formula	symmetry	theory	remark	result
InGaAsP	No. 160	r2SCAN+SOC	The undoped crystal's own electrons and holes change the coefficient by 10 μV/K or more up to 10¹⁸ per cm³ at 600 K and up to 10¹⁹ at 900 K, and the second set's often at heavier doping and lower temperature too. Those values, of which some even have their sign reversed, hang on the gap, and on giving electrons and holes the same relaxation time. r2SCAN usually makes a gap too narrow. HSE06 gives these bands a gap of 0.61 eV	intrinsic electrical conductivity in the a direction divided by the relaxation time at 300 K 0.0045 ×10¹⁸ per Ω m s; intrinsic electrical conductivity in the a direction divided by the relaxation time at 600 K 0.18 ×10¹⁸ per Ω m s; intrinsic electrical conductivity in the a direction divided by the relaxation time at 900 K 0.81 ×10¹⁸ per Ω m s; intrinsic c-axis conductivity per unit relaxation time (σ$_c$/τ) at T = 300 K 0.0020 ×10¹⁸ per Ω m s; intrinsic c-axis conductivity per unit relaxation time (σ$_c$/τ) at T = 600 K 0.079 ×10¹⁸ per Ω m s; intrinsic c-axis conductivity per unit relaxation time (σ$_c$/τ) at T = 900 K 0.32 ×10¹⁸ per Ω m s
HfRuIrAl	F-43m	r2SCAN+SOC	The undoped crystal's own electrons and holes change the coefficient by 10 μV/K or more up to 10¹⁹ per cm³ at 300 K, up to 10¹⁹ at 600 K and up to 10²⁰ at 900 K, and the second set's often at heavier doping and lower temperature too. Those values, of which some even have their sign reversed, hang on the gap, and on giving electrons and holes the same relaxation time. HSE06 gives these bands a gap of 0.49 eV	intrinsic electrical conductivity divided by the relaxation time at 300 K 1.1 ×10¹⁸ per Ω m s; intrinsic electrical conductivity divided by the relaxation time at 600 K 4.9 ×10¹⁸ per Ω m s; intrinsic electrical conductivity divided by the relaxation time at 900 K 10 ×10¹⁸ per Ω m s
FeAsP	No. 14	r2SCAN+SOC	The undoped crystal's own electrons and holes change the coefficient by 10 μV/K or more up to 10¹⁹ per cm³ at 600 K and up to 10²⁰ at 900 K, and the second set's often at heavier doping and lower temperature too. Those values, of which some even have their sign reversed, hang on the gap, and on giving electrons and holes the same relaxation time. r2SCAN usually makes a gap too narrow	intrinsic electrical conductivity divided by the relaxation time at 300 K 0.00011 ×10¹⁸ per Ω m s; intrinsic electrical conductivity divided by the relaxation time at 600 K 0.072 ×10¹⁸ per Ω m s; intrinsic electrical conductivity divided by the relaxation time at 900 K 0.77 ×10¹⁸ per Ω m s
LaInSe2	Amm2	HSE06+SOC	-	intrinsic c-axis conductivity per unit relaxation time (σ$_c$/τ) at T = 300 K 0.0015 ×10¹⁸ per Ω m s; intrinsic c-axis conductivity per unit relaxation time (σ$_c$/τ) at T = 600 K 0.075 ×10¹⁸ per Ω m s; intrinsic c-axis conductivity per unit relaxation time (σ$_c$/τ) at T = 900 K 0.33 ×10¹⁸ per Ω m s
BaCuN	C2/c	HSE06+SOC	-	intrinsic electrical conductivity divided by the relaxation time at 300 K 2.9e-05 ×10¹⁸ per Ω m s; intrinsic electrical conductivity divided by the relaxation time at 600 K 0.018 ×10¹⁸ per Ω m s; intrinsic electrical conductivity divided by the relaxation time at 900 K 0.21 ×10¹⁸ per Ω m s
NdTeCl	No. 129	r2SCAN+SOC	The undoped crystal's own electrons and holes change the coefficient by 10 μV/K or more up to 10¹⁸ per cm³ at 600 K and up to 10¹⁹ at 900 K, and the second set's often at heavier doping and lower temperature too. Those values hang on the gap, and on giving electrons and holes the same relaxation time. r2SCAN usually makes a gap too narrow. In the DFT code and without spin-orbit coupling, HSE06 gives these bands a gap of 1.00 eV	intrinsic electrical conductivity in the a direction divided by the relaxation time at 300 K 0.00037 ×10¹⁸ per Ω m s; intrinsic electrical conductivity in the a direction divided by the relaxation time at 600 K 0.066 ×10¹⁸ per Ω m s; intrinsic electrical conductivity in the a direction divided by the relaxation time at 900 K 0.48 ×10¹⁸ per Ω m s; intrinsic c-axis conductivity per unit relaxation time (σ$_c$/τ) at T = 300 K 8.2e-05 ×10¹⁸ per Ω m s; intrinsic c-axis conductivity per unit relaxation time (σ$_c$/τ) at T = 600 K 0.016 ×10¹⁸ per Ω m s; intrinsic c-axis conductivity per unit relaxation time (σ$_c$/τ) at T = 900 K 0.13 ×10¹⁸ per Ω m s
Ca$_3$BiSb	No. 59	r2SCAN+SOC	The undoped crystal's own electrons and holes change the coefficient by 10 μV/K or more up to 10¹⁸ per cm³ at 600 K and up to 10¹⁹ at 900 K, and the second set's often at heavier doping and lower temperature too. Those values hang on the gap, and on giving electrons and holes the same relaxation time. r2SCAN usually makes a gap too narrow	intrinsic electrical conductivity in the a direction divided by the relaxation time at 600 K 0.0059 ×10¹⁸ per Ω m s; intrinsic electrical conductivity in the a direction divided by the relaxation time at 900 K 0.10 ×10¹⁸ per Ω m s; undoped electrical conductivity over relaxation time along the b axis at 600 K 0.013 ×10¹⁸ per Ω m s; undoped electrical conductivity over relaxation time along the b axis at 900 K 0.18 ×10¹⁸ per Ω m s; intrinsic c-axis conductivity per unit relaxation time (σ$_c$/τ) at T = 600 K 0.0097 ×10¹⁸ per Ω m s; intrinsic c-axis conductivity per unit relaxation time (σ$_c$/τ) at T = 900 K 0.16 ×10¹⁸ per Ω m s
AuSiAs	No. 5	HSE06+SOC	-	electrical conductivity per relaxation time σ/τ of the undoped material in its most conductive direction at 600 K 0.0083 ×10¹⁸ per Ω m s; electrical conductivity per relaxation time σ/τ of the undoped material in its most conductive direction at 900 K 0.22 ×10¹⁸ per Ω m s; undoped electrical conductivity normalised by relaxation time τ (second principal axis, 600 K) 0.0034 ×10¹⁸ per Ω m s; undoped electrical conductivity normalised by relaxation time τ (second principal axis, 900 K) 0.11 ×10¹⁸ per Ω m s; relaxation-time-normalized conductivity at 600 K (undoped, third-highest principal value) 0.0030 ×10¹⁸ per Ω m s; relaxation-time-normalized conductivity at 900 K (undoped, third-highest principal value) 0.083 ×10¹⁸ per Ω m s
BaSbSe$_2$F	No. 2	HSE06+SOC	-	electrical conductivity per relaxation time σ/τ of the undoped material in its most conductive direction at 900 K 0.00052 ×10¹⁸ per Ω m s; undoped electrical conductivity normalised by relaxation time τ (second principal axis, 900 K) 0.00021 ×10¹⁸ per Ω m s
Cd$_2$TeSe	No. 122	HSE06+SOC	-	intrinsic electrical conductivity divided by the relaxation time at 900 K 0.0016 ×10¹⁸ per Ω m s
Ba$_2$Cu$_3$P$_4$	No. 72	r2SCAN+SOC	The undoped crystal's own electrons and holes change the coefficient by 10 μV/K or more up to 10²¹ per cm³ at 300 K, up to 10²¹ at 600 K and up to 10²¹ at 900 K, and the second set's often at heavier doping and lower temperature too. Those values, of which some even have their sign reversed, hang on the overlap, and on giving electrons and holes the same relaxation time. r2SCAN can close a real gap. HSE06 gives these bands no gap	intrinsic c-axis conductivity per unit relaxation time (σ$_c$/τ) at T = 300 K 180 ×10¹⁸ per Ω m s; intrinsic c-axis conductivity per unit relaxation time (σ$_c$/τ) at T = 600 K 170 ×10¹⁸ per Ω m s; intrinsic c-axis conductivity per unit relaxation time (σ$_c$/τ) at T = 900 K 160 ×10¹⁸ per Ω m s
Cd2ZnO3	Imm2	r2SCAN+SOC	The undoped crystal's own electrons and holes change the coefficient by 10 μV/K or more up to 10¹⁸ per cm³ at 300 K, up to 10²⁰ at 600 K and up to 10²⁰ at 900 K, and the second set's often at heavier doping and lower temperature too. Those values, of which some even have their sign reversed, hang on the gap, and on giving electrons and holes the same relaxation time. r2SCAN usually makes a gap too narrow. HSE06 gives these bands a gap of 1.25 eV	intrinsic electrical conductivity in the a direction divided by the relaxation time at 300 K 0.033 ×10¹⁸ per Ω m s; intrinsic electrical conductivity in the a direction divided by the relaxation time at 600 K 0.62 ×10¹⁸ per Ω m s; intrinsic electrical conductivity in the a direction divided by the relaxation time at 900 K 1.9 ×10¹⁸ per Ω m s; undoped electrical conductivity over relaxation time along the b axis at 300 K 0.038 ×10¹⁸ per Ω m s; undoped electrical conductivity over relaxation time along the b axis at 600 K 0.69 ×10¹⁸ per Ω m s; undoped electrical conductivity over relaxation time along the b axis at 900 K 2.1 ×10¹⁸ per Ω m s
Ge$_2$TeSe	No. 26	HSE06+SOC	-	intrinsic electrical conductivity divided by the relaxation time at 300 K 0.0019 ×10¹⁸ per Ω m s; intrinsic electrical conductivity divided by the relaxation time at 600 K 0.24 ×10¹⁸ per Ω m s; intrinsic electrical conductivity divided by the relaxation time at 900 K 1.6 ×10¹⁸ per Ω m s
Sb4Se3S3	P21/m	r2SCAN+SOC	The undoped crystal's own electrons and holes change the coefficient by 10 μV/K or more up to 10¹⁸ per cm³ at 900 K, and the second set's often at heavier doping and lower temperature too. Those values hang on the gap, and on giving electrons and holes the same relaxation time. r2SCAN usually makes a gap too narrow. HSE06 gives these bands a gap of 1.47 eV	intrinsic electrical conductivity divided by the relaxation time at 600 K 0.00014 ×10¹⁸ per Ω m s; intrinsic electrical conductivity divided by the relaxation time at 900 K 0.0097 ×10¹⁸ per Ω m s
BaZn2Sb2	Pnma	r2SCAN+SOC	The undoped crystal's own electrons and holes change the coefficient by 10 μV/K or more up to 10¹⁹ per cm³ at 300 K, up to 10²⁰ at 600 K and up to 10²⁰ at 900 K, and the second set's often at heavier doping and lower temperature too. Those values, of which some even have their sign reversed, hang on the overlap, and on giving electrons and holes the same relaxation time. r2SCAN can close a real gap. HSE06 gives these bands a gap of 0.05 eV	intrinsic electrical conductivity in the a direction divided by the relaxation time at 300 K 1.8 ×10¹⁸ per Ω m s; intrinsic electrical conductivity in the a direction divided by the relaxation time at 600 K 3.1 ×10¹⁸ per Ω m s; intrinsic electrical conductivity in the a direction divided by the relaxation time at 900 K 4.8 ×10¹⁸ per Ω m s; undoped electrical conductivity over relaxation time along the b axis at 300 K 3.6 ×10¹⁸ per Ω m s; undoped electrical conductivity over relaxation time along the b axis at 600 K 8.1 ×10¹⁸ per Ω m s; undoped electrical conductivity over relaxation time along the b axis at 900 K 13 ×10¹⁸ per Ω m s
Ba2ZnUO6	Fm-3m	r2SCAN+SOC	-	intrinsic electrical conductivity divided by the relaxation time at 900 K 0.0014 ×10¹⁸ per Ω m s
ZnInPS	R3m	HSE06+SOC	-	intrinsic electrical conductivity divided by the relaxation time at 900 K 0.00014 ×10¹⁸ per Ω m s
Hg$_3$Te$_2$S	No. 36	r2SCAN+SOC	The undoped crystal's own electrons and holes change the coefficient by 10 μV/K or more up to 10¹⁹ per cm³ at 300 K, up to 10²⁰ at 600 K and up to 10²⁰ at 900 K, and the second set's often at heavier doping and lower temperature too. Those values, of which some even have their sign reversed, hang on the gap, and on giving electrons and holes the same relaxation time. r2SCAN usually makes a gap too narrow	intrinsic electrical conductivity in the a direction divided by the relaxation time at 300 K 0.63 ×10¹⁸ per Ω m s; intrinsic electrical conductivity in the a direction divided by the relaxation time at 600 K 1.7 ×10¹⁸ per Ω m s; intrinsic electrical conductivity in the a direction divided by the relaxation time at 900 K 3.1 ×10¹⁸ per Ω m s; undoped electrical conductivity over relaxation time along the b axis at 300 K 0.72 ×10¹⁸ per Ω m s; undoped electrical conductivity over relaxation time along the b axis at 600 K 1.9 ×10¹⁸ per Ω m s; undoped electrical conductivity over relaxation time along the b axis at 900 K 3.2 ×10¹⁸ per Ω m s
YZnGe	No. 194	HSE06+SOC	-	intrinsic electrical conductivity in the a direction divided by the relaxation time at 300 K 190 ×10¹⁸ per Ω m s; intrinsic electrical conductivity in the a direction divided by the relaxation time at 600 K 190 ×10¹⁸ per Ω m s; intrinsic electrical conductivity in the a direction divided by the relaxation time at 900 K 190 ×10¹⁸ per Ω m s; intrinsic c-axis conductivity per unit relaxation time (σ$_c$/τ) at T = 300 K 100 ×10¹⁸ per Ω m s; intrinsic c-axis conductivity per unit relaxation time (σ$_c$/τ) at T = 600 K 100 ×10¹⁸ per Ω m s; intrinsic c-axis conductivity per unit relaxation time (σ$_c$/τ) at T = 900 K 100 ×10¹⁸ per Ω m s
CaZnSi	No. 194	HSE06+SOC	-	intrinsic electrical conductivity in the a direction divided by the relaxation time at 300 K 25 ×10¹⁸ per Ω m s; intrinsic electrical conductivity in the a direction divided by the relaxation time at 600 K 32 ×10¹⁸ per Ω m s; intrinsic electrical conductivity in the a direction divided by the relaxation time at 900 K 41 ×10¹⁸ per Ω m s; intrinsic c-axis conductivity per unit relaxation time (σ$_c$/τ) at T = 300 K 15 ×10¹⁸ per Ω m s; intrinsic c-axis conductivity per unit relaxation time (σ$_c$/τ) at T = 600 K 18 ×10¹⁸ per Ω m s; intrinsic c-axis conductivity per unit relaxation time (σ$_c$/τ) at T = 900 K 22 ×10¹⁸ per Ω m s
Y2MgTe4	C2/m	r2SCAN+SOC	The undoped crystal's own electrons and holes change the coefficient by 10 μV/K or more up to 10¹⁸ per cm³ at 900 K, and the second set's often at heavier doping and lower temperature too. Those values hang on the gap, and on giving electrons and holes the same relaxation time. r2SCAN usually makes a gap too narrow. HSE06 gives these bands a gap of 1.25 eV	intrinsic electrical conductivity divided by the relaxation time at 600 K 0.00042 ×10¹⁸ per Ω m s; intrinsic electrical conductivity divided by the relaxation time at 900 K 0.022 ×10¹⁸ per Ω m s
BaAu$_2$GeSe$_2$S$_2$	No. 5	HSE06+SOC	-	intrinsic electrical conductivity divided by the relaxation time at 900 K 0.0010 ×10¹⁸ per Ω m s
Ca2ZnP2	Cmc21	HSE06+SOC	-	intrinsic electrical conductivity in the a direction divided by the relaxation time at 900 K 0.00031 ×10¹⁸ per Ω m s; undoped electrical conductivity over relaxation time along the b axis at 900 K 8.3e-05 ×10¹⁸ per Ω m s; intrinsic c-axis conductivity per unit relaxation time (σ$_c$/τ) at T = 900 K 7.9e-05 ×10¹⁸ per Ω m s
In$_2$GeS	No. 122	HSE06+SOC	-	intrinsic electrical conductivity divided by the relaxation time at 600 K 0.0091 ×10¹⁸ per Ω m s; intrinsic electrical conductivity divided by the relaxation time at 900 K 0.16 ×10¹⁸ per Ω m s